WCo2RuP4 (P-6m2) was studied in r²SCAN, where its interband contribution to ε2 at 0.5 eV equals 23, its interband contribution to ε2 at 0.75 eV equals 46, its interband contribution to ε2 at 1 eV equals 36, its interband contribution to ε2 at 1.25 eV equals 27, its interband contribution to ε2 at 1.5 eV equals 30 and its interband contribution to ε2 at 2 eV equals 18.